DFT results

With r²SCAN, we obtain for Mg7Ag3 (C2/m, monoclinic) a Fermi-level density of states of 0.26 per eV per atom.

Calculations on Sc4TeSe2 (Cmcm) with r²SCAN yield a Fermi-level DOS including spin-orbit effects of 0.52 per eV per atom.

Calculations on AgAuSe4 (P21/m, monoclinic) with r2SCAN+rVV10 yield a compression modulus of 38 GPa.

With r2SCAN+SOC, we obtain for holes in BaSrMgBi2 (Cmc21, orthorhombic) (remark: The undoped crystal's own electrons and holes change the coefficient by 10 μV/K or more up to 10¹⁹ per cm³ at 600 K and up to 10¹⁹ at 900 K, and the second set's often at heavier doping and lower temperature too. Those values, of which some even have their sign reversed, hang on the gap, and on giving electrons and holes the same relaxation time. r2SCAN usually makes a gap too narrow. HSE06 gives these bands a gap of 0.32 eV) a (S²σ/τ)_max at T = 300 K of 2.9 ×10¹⁰ W/(m K² s), a (S²σ/τ)_max at T = 600 K of 9.5 ×10¹⁰ W/(m K² s) and a (S²σ/τ)_max at T = 900 K of 17 ×10¹⁰ W/(m K² s).

Calculations on a body-centered cubic Ag3PO4(110)/cubic CoCr2O4(110) junction with r2SCAN+rVV10 with HSE06 band edges yield a valence band offset (film relative to the substrate) of 0.952 eV and a conduction band offset (film relative to the substrate) of -1.13 eV.

With r2SCAN+rVV10, we obtain for K3Y3PuSe8 (R-3m, rhombohedral) a 4p-projected electron count per Se site in the occupied bands of 4.8 and a centre of gravity of the occupied Se 4p states with respect to the top of the valence band of -1.75 eV.

Calculations on a Li_i center in ZrOSe (P213, cubic) with a hydrogen-like model (on r2SCAN's band mass) (remark: a hydrogen-like estimate) yield a donor level below the CBM of 0.03 eV and a depth ΔE of the deepest defect level from the closer of E_c and E_v of 0.03 eV.

Measurements on BaSi2 (orthorhombic BaSi2 type, Pnma) find a density of 3.68 g/cm³. Calculations on cubic BaSi2 with r²SCAN yield a hull distance of 21 meV atom⁻¹, an E_coh per atom of 4.23 eV/atom and a ρ of 4.20 g/cm³.

Calculations on LaPd3Si (Imma) with r²SCAN yield an ε_2^inter(3 eV) of 11 and an ε_2^inter(5 eV) of 5.9.

Calculations on SrCa2In2N4 (C2/c, monoclinic) with r²SCAN yield a net magnetic moment μ of 0.00 Bohr magnetons per atom.

Calculations on the BaSnO3/YLuO3 interface grown on YLuO3(001) with a dielectric-dependent hybrid+SOC (remark: this method failed a lab check: barrier for electrons) yield a conduction band offset (second layer relative to the first layer) of 4.042 eV.

Calculations on CaCuCl6 (R-3) with PBEsol (remark: doubtful: the average over energy may be far from the value at the Fermi level itself, and can even change the other way) yield a density of states within about 0.2 eV of the Fermi energy of 0.881 states/eV per atom and a spin polarisation in the vicinity of the Fermi level of 26.68 %.

Calculations on ordered Cs0.75Rb1.25S (Pm, monoclinic) with PET-MAD-S 1.6 (machine-learned potential) yield an E_f of -1.22 eV/atom.

Calculations on Be2(PO4)(OH)·2H2O (P21/c, monoclinic) with r2SCAN+rVV10 yield a zz component of the P electric-field-gradient tensor in its principal axis system of 0.82 ×10²¹ V/m² and an asymmetry parameter η of the P EFG tensor of 0.42.

With r2SCAN+U, we obtain for MnCrSb2O8 (Cmmm) an electron effective mass of 4.40 m₀.

Calculations on CsCaP3O9 (Pnma, orthorhombic) (absolute temperature 300 K) with r²SCAN yield a median group velocity of heat-carrying phonons of 2.1 km/s.

Calculations on BaSr2LaSe4 (P2/m, monoclinic) with r2SCAN+rVV10 yield an unscreened free-carrier plasma energy ħω_p of 2.95 eV, a minimum unscreened plasma energy over polarizations of 2.80 eV, a lowest plasmon energy of 1.21 eV, an interband transition threshold of 0.61 eV, an extent of the optically clear region above the plasmon energy of 0.00 eV and a solar absorptivity of the opaque material of 76 %.

With r²SCAN, we obtain for MgAuAl (Pnma, orthorhombic) an absorption cross section per unit volume of a small sphere in water from 400 to 700 nm of 17 μm²/μm³ and an absorption cross section per unit volume of a small sphere in water from 700 to 1350 nm of 2.8 μm²/μm³.

Calculations on Y2ZnAl2 (Immm, orthorhombic) with r²SCAN yield an Y local moment of 0.20 Bohr magnetons.

With HSE06, we obtain for an In_Ga center in melt-quenched amorphous InGaZnO4 (mean value for the sites sampled) (remark: this method failed its lab check; a learned potential made the glass) a (1+/0) defect level above the top of the valence band of 0.43 eV and a (1+/0) defect level below the bottom of the conduction band of 2.26 eV.

With r²SCAN, we obtain for ordered Hf0.5Ti0.5Ni2 (F-43m, cubic) a compression modulus of 197 GPa.

Calculations on CoNiCuAl3 (P3m1, trigonal) (-0.8% biaxial strain parallel to (11-20)) with LDA yield a density of states within about 0.2 eV of the Fermi energy of 0.411 states/eV per atom.

With r²SCAN, we obtain for Ca2PdAu3Ga4 (P-4m2, tetragonal) a mean atomic volume of 19.8 A^3/atom.

With r²SCAN, we obtain for Bi6NbO12 (R-3) a zz component of the Bi electric-field-gradient tensor in its principal axis system of -22.6 ×10²¹ V/m², an asymmetry parameter η of the Bi EFG tensor of 0.57, a magnitude of C_Q(Bi) of 230 MHz, a highest ν_NQR(Bi) of 37.3 MHz, a zz component of the Nb electric-field-gradient tensor in its principal axis system of 0.71 ×10²¹ V/m² and an asymmetry parameter η of the Nb EFG tensor of 0.00.